{"formula": "Ca2Au4In3", "sg": "Cmce", "xc": "DFT-r2SCAN", "average Bader volume per Ca atom [Å³]": 14.7, "average Bader volume per Au atom [Å³]": 27.8, "average Bader volume per In atom [Å³]": 20.8}
{"formula": "MoRu2Zn", "sg": "No. 225", "xc": "DFT-r2SCAN", "average Bader volume per Mo atom [Å³]": 13.1, "average Bader volume per Ru atom [Å³]": 16.1, "average Bader volume per Zn atom [Å³]": 10.6}
{"formula": "Li3Mg2TaO6", "sg": "C2/m", "xc": "DFT-r2SCAN", "average Bader volume per Li atom [Å³]": 3.0, "average Bader volume per Mg atom [Å³]": 4.4, "average Bader volume per Ta atom [Å³]": 8.7, "average Bader volume per O atom [Å³]": 14.3}
{"formula": "CaIn2Bi2", "sg": "No. 63", "xc": "r2SCAN+rVV10", "average Bader volume per Ca atom [Å³]": 15.4, "average Bader volume per In atom [Å³]": 27.2, "average Bader volume per Bi atom [Å³]": 37.5}
{"formula": "HfMn6Ge6", "sg": "No. 191", "xc": "DFT-r2SCAN", "average Bader volume per Hf atom [Å³]": 14.0, "average Bader volume per Mn atom [Å³]": 11.3, "average Bader volume per Ge atom [Å³]": 16.8}
{"formula": "Li2RhH4", "sg": "I4/mmm", "xc": "DFT-r2SCAN", "average Bader volume per Li atom [Å³]": 3.6, "average Bader volume per Rh atom [Å³]": 19.0, "average Bader volume per H atom [Å³]": 8.1}
{"formula": "Cs2S2O6", "sg": "P63mc", "xc": "DFT-r2SCAN", "average Bader volume per Cs atom [Å³]": 37.1, "average Bader volume per S atom [Å³]": 5.5, "average Bader volume per O atom [Å³]": 18.8}
{"formula": "SmPt2Ge2", "sg": "No. 129", "xc": "DFT-r2SCAN", "average Bader volume per Sm atom [Å³]": 18.4, "average Bader volume per Pt atom [Å³]": 22.5, "average Bader volume per Ge atom [Å³]": 15.1}
{"formula": "CuMnSnS4", "sg": "No. 74", "xc": "DFT-r2SCAN", "average Bader volume per Cu atom [Å³]": 14.2, "average Bader volume per Mn atom [Å³]": 10.3, "average Bader volume per Sn atom [Å³]": 14.4, "average Bader volume per S atom [Å³]": 24.0}
{"formula": "BaIr4B4", "sg": "No. 86", "xc": "DFT-r2SCAN", "average Bader volume per Ba atom [Å³]": 21.1, "average Bader volume per Ir atom [Å³]": 17.5, "average Bader volume per B atom [Å³]": 7.4}
{"formula": "Mo2Ir3B5", "sg": "No. 44", "xc": "DFT-r2SCAN", "average Bader volume per Mo atom [Å³]": 11.6, "average Bader volume per Ir atom [Å³]": 16.3, "average Bader volume per B atom [Å³]": 6.8}
{"formula": "La2SbSe5", "sg": "No. 55", "xc": "r2SCAN+rVV10", "average Bader volume per La atom [Å³]": 21.2, "average Bader volume per Sb atom [Å³]": 20.1, "average Bader volume per Se atom [Å³]": 28.7}
{"formula": "C20H34N4O8Pd", "sg": "No. 2", "xc": "r2SCAN+rVV10", "average Bader volume per N atom [Å³]": 8.7, "average Bader volume per H atom [Å³]": 6.3, "average Bader volume per Pd atom [Å³]": 16.6, "average Bader volume per C atom [Å³]": 7.7, "average Bader volume per O atom [Å³]": 15.4}
{"formula": "Ta(O2)F5", "sg": "No. 44", "xc": "r2SCAN+rVV10", "average Bader volume per Ta atom [Å³]": 9.2, "average Bader volume per O atom [Å³]": 15.4, "average Bader volume per F atom [Å³]": 15.7}
{"formula": "NaCuHfTe2S", "sg": "No. 63", "xc": "DFT-r2SCAN", "average Bader volume per Na atom [Å³]": 10.6, "average Bader volume per Cu atom [Å³]": 13.6, "average Bader volume per Hf atom [Å³]": 14.0, "average Bader volume per Te atom [Å³]": 40.3, "average Bader volume per S atom [Å³]": 26.6}
{"formula": "PbLa2F8", "sg": "No. 12", "xc": "DFT-r2SCAN", "average Bader volume per Pb atom [Å³]": 20.0, "average Bader volume per La atom [Å³]": 17.1, "average Bader volume per F atom [Å³]": 13.1}
{"formula": "Zr2CS MAX phase", "sg": "P63/mmc", "xc": "DFT-r2SCAN", "average Bader volume per Zr atom [Å³]": 12.7, "average Bader volume per C atom [Å³]": 15.1, "average Bader volume per S atom [Å³]": 21.5}
{"formula": "C4H14Cl2NO8Sm", "sg": "No. 4", "xc": "r2SCAN+rVV10", "average Bader volume per N atom [Å³]": 12.2, "average Bader volume per H atom [Å³]": 3.1, "average Bader volume per Sm atom [Å³]": 14.8, "average Bader volume per C atom [Å³]": 6.3, "average Bader volume per O atom [Å³]": 16.4, "average Bader volume per Cl atom [Å³]": 35.7}
{"formula": "Cu2MgSe2", "sg": "Pnnm", "xc": "DFT-r2SCAN", "average Bader volume per Cu atom [Å³]": 14.3, "average Bader volume per Mg atom [Å³]": 6.1, "average Bader volume per Se atom [Å³]": 27.9}
{"formula": "RbAg2PSeS3", "sg": "No. 8", "xc": "DFT-r2SCAN", "average Bader volume per Rb atom [Å³]": 25.2, "average Bader volume per Ag atom [Å³]": 23.1, "average Bader volume per P atom [Å³]": 11.6, "average Bader volume per Se atom [Å³]": 29.7, "average Bader volume per S atom [Å³]": 26.9}
{"formula": "ZrAuInGa", "sg": "No. 47", "xc": "DFT-r2SCAN", "average Bader volume per Zr atom [Å³]": 15.1, "average Bader volume per Au atom [Å³]": 23.6, "average Bader volume per In atom [Å³]": 19.2, "average Bader volume per Ga atom [Å³]": 18.4}
{"formula": "WRu6Al5", "sg": "No. 65", "xc": "DFT-r2SCAN", "average Bader volume per W atom [Å³]": 13.3, "average Bader volume per Ru atom [Å³]": 20.7, "average Bader volume per Al atom [Å³]": 5.0}
{"formula": "C12H18O4", "sg": "No. 2", "xc": "r2SCAN+rVV10", "average Bader volume per C atom [Å³]": 7.5, "average Bader volume per H atom [Å³]": 6.3, "average Bader volume per O atom [Å³]": 16.2}
{"formula": "SrAg2TeSe4", "sg": "Imma", "xc": "r2SCAN+rVV10", "average Bader volume per Ag atom [Å³]": 19.9, "average Bader volume per Sr atom [Å³]": 18.3, "average Bader volume per Te atom [Å³]": 24.8, "average Bader volume per Se atom [Å³]": 28.5}
{"formula": "V6PdAl", "sg": "No. 200", "xc": "DFT-r2SCAN", "average Bader volume per V atom [Å³]": 12.6, "average Bader volume per Pd atom [Å³]": 20.3, "average Bader volume per Al atom [Å³]": 14.8}
{"formula": "C10H30N4NiO6", "sg": "No. 2", "xc": "r2SCAN+rVV10", "average Bader volume per N atom [Å³]": 12.1, "average Bader volume per H atom [Å³]": 5.1, "average Bader volume per Ni atom [Å³]": 9.2, "average Bader volume per C atom [Å³]": 7.9, "average Bader volume per O atom [Å³]": 16.1}
{"formula": "YNi2P2", "sg": "P4/nmm", "xc": "DFT-r2SCAN", "average Bader volume per Y atom [Å³]": 13.9, "average Bader volume per Ni atom [Å³]": 11.9, "average Bader volume per P atom [Å³]": 16.6}
{"formula": "Ca5Pd2Ag", "sg": "I4/mcm", "xc": "DFT-r2SCAN", "average Bader volume per Ca atom [Å³]": 17.2, "average Bader volume per Pd atom [Å³]": 38.5, "average Bader volume per Ag atom [Å³]": 54.9}
{"formula": "Ti2VGa2", "sg": "No. 127", "xc": "DFT-r2SCAN", "average Bader volume per Ti atom [Å³]": 11.6, "average Bader volume per V atom [Å³]": 15.8, "average Bader volume per Ga atom [Å³]": 20.2}
{"formula": "Cu5PdS4", "sg": "Pmmn", "xc": "DFT-r2SCAN", "average Bader volume per Cu atom [Å³]": 12.7, "average Bader volume per Pd atom [Å³]": 16.4, "average Bader volume per S atom [Å³]": 19.6}
{"formula": "Ti5AuZn4", "sg": "No. 47", "xc": "DFT-r2SCAN", "average Bader volume per Ti atom [Å³]": 12.0, "average Bader volume per Au atom [Å³]": 23.4, "average Bader volume per Zn atom [Å³]": 18.3}
{"formula": "RbCrIO6", "sg": "No. 5", "xc": "DFT-r2SCAN", "average Bader volume per Rb atom [Å³]": 27.0, "average Bader volume per Cr atom [Å³]": 6.9, "average Bader volume per I atom [Å³]": 8.8, "average Bader volume per O atom [Å³]": 15.3}